First-principles data

RaRu2P2 [I4/mmm, tetragonal]
functional: DFT-r2SCAN
unit cell volume (Z = 2): 206.9 Å³

Ba3PbBi4O12 [R-3]
functional: DFT-r2SCAN
conventional cell volume (hexagonal axes, 120 atoms): 1974 Å³

CsLiOsH6 [Cm, monoclinic]
functional: DFT-r2SCAN
volume of the conventional unit cell: 227.5 Å³
number of atoms in the cell: 18
volume per atom: 12.64 Å³

Co2ZrGe2 [I4/mmm, tetragonal]
functional: r2SCAN+rVV10
volume of the unit cell (10 atoms): 142.5 Å³
volume per atom: 14.25 Å³

PbCdSSe [Pmm2, orthorhombic]
functional: DFT-PBEsol
cell volume V: 124.4 Å³
number of formula units Z: 1

Rb2CeSc2S6 [C2/m, monoclinic]
functional: r2SCAN+rVV10
cell volume: 598.4 Å³
number of atoms in the cell: 22

TaPtAl [F-43m, cubic]
functional: DFT-r2SCAN
unit-cell volume (12 atoms): 219.8 Å³
volume per atom: 18.31 Å³

Ti3Co2RuSi3 [Amm2]
functional: SG4
unit cell volume: 235.0 Å³
number of atoms in the cell: 18

Ni2AuSn [Fm-3m, cubic]
functional: DFT-PBEsol
cell volume (Z = 4): 227.4 Å³
volume per atom: 14.21 Å³

IrSn4 [Ccce]
functional: DFT-PBEsol
cell volume V: 455.0 Å³
number of atoms in the cell: 20

L11 PtCu
functional: DFT-PBEsol
volume of the unit cell (hexagonal axes, Z = 3): 80.40 Å³

Cs2MgBe2Se4 [P42/mcm, tetragonal]
functional: r2SCAN+rVV10
unit cell volume (18 atoms): 463.1 Å³
volume per atom: 25.73 Å³

Sr2Ag2CoO2Se2 [I4/mmm, tetragonal]
functional: PET-OMat-S (machine-learned potential)
unit-cell volume (18 atoms): 338.6 Å³
volume per atom: 18.81 Å³

YbRu2P2 [I4/mmm, tetragonal]
functional: HISS
unit cell volume (Z = 2): 155.8 Å³

Sc2S [P-3m1, trigonal]
functional: DFT-PBEsol
unit cell volume (3 atoms): 60.08 Å³

K2TeI6 [P21/c, monoclinic]
functional: r2SCAN+rVV10
unit cell volume (18 atoms): 740.2 Å³
volume per atom: 41.12 Å³

TlAl2AsO6 [Cmcm, orthorhombic]
functional: r2SCAN+rVV10
volume of the unit cell: 546.4 Å³
number of atoms in the cell: 40

SrCa2Co2O6 [I4/mmm, tetragonal]
functional: PBE+U
volume of the conventional unit cell: 289.3 Å³
number of formula units Z: 2

TiPdNiSn [F-43m, cubic]
functional: DFT-HSE06
unit cell volume (Z = 4): 244.0 Å³

tetragonal BiOBr [P4/nmm]
functional: DFT (LDA)
conventional cell volume (Z = 2): 118.6 Å³
volume per atom: 19.77 Å³

Ni2NbPO7 [Cm]
functional: DFT-HSE06
remark: not the ground state
volume of the conventional unit cell: 261.6 Å³
number of atoms in the cell: 22

Ti4InC2P [P-6m2, hexagonal]
functional: r2SCAN+SOC
unit-cell volume: 110.7 Å³
number of atoms in the cell: 8
volume per atom: 13.83 Å³

Ba5Nb5O14 [P2/m, monoclinic]
functional: DFT-r2SCAN
cell volume V: 344.4 Å³
number of atoms in the cell: 24

Cd5ZnSe3Te3 [Cm, monoclinic]
functional: DFT-r2SCAN
volume of the unit cell (Z = 2): 741.0 Å³
volume per atom: 30.88 Å³